Calculated properties

[r2SCAN+U] Na2CdO2 (C2/c): theoretical band-gap energy = 1.45 eV
[r2SCAN] Cu2Mg3O4Cl2 (I4/mmm): maximum local moment m_max = 0.49 μ_B, μ_0M_s = 0.00 T, energy of the lowest non-ferromagnetic order relative to the ferromagnetic state = -71 meV per magnetic atom
[r2SCAN] FeNi4Al3 (Im-3m): average volume per atom = 11.7 Å³/atom
[r2SCAN+rVV10] Li2ZnS2 (P-4m2): m_h* along the heaviest direction = 1.00 m_e, energy separation between the highest and second-highest valence bands at the VBM k-point = 0.00 eV, smallest splitting between the lowest and next conduction bands near the conduction band minimum = 0.12 eV, smallest separation ΔE_min to the next band for near-edge hole states = 0.00 eV